2H-VS2, 2D sheet, layer count 1 | rev-vdW-DF2 | cleavage energy 0.4 J/m2
TlCrF3 (space group P4/mbm) | r²SCAN+U | nearest neighbours (Cr–F) 1.97 Å | nearest neighbours (Tl–F) 2.98 Å
SrPd2Sn2 (space group P2_1/m) | DFT (r2SCAN) | states at the Fermi level 0.48 per eV per atom
Zn3Ga2Sn (space group C2/m) | DFT (r2SCAN) | mean Bader basin volume (Zn) 15.3 Å³ | mean Bader basin volume (Ga) 19.3 Å³ | mean Bader basin volume (Sn) 26.3 Å³
RbCl3 (space group R-3m) | DFT (r2SCAN) | formation energy -1.1 eV/atom
Hf2Nb2Ru (space group I4/mmm) | DFT (r2SCAN) | field gradient Vzz (Hf) -3.22 ×10²¹ V/m² | field gradient's asymmetry (Hf) 0.00 | quadrupole coupling size (Hf) 263 MHz | highest NQR line (Hf) 56.3 MHz | field gradient Vzz (Nb) 4.44 ×10²¹ V/m² | field gradient's asymmetry (Nb) 0.00
SrY4Si3O13 (space group P6_3) | DFT (r2SCAN) | refractive indices for light polarised (across c) 1.845 | refractive indices for light polarised (along c) 1.830
Cd2P3Cl (space group C2/c) | DFT (r2SCAN) | electron density of states mass 0.60 m_e | effective density of conduction states at 300 K 1.2e+19 per cm³ | distance to the next conduction band 1.07 eV | hole mass 0.59 m_e | hole density of states mass 0.90 m_e | effective density of valence states at 300 K 2.2e+19 per cm³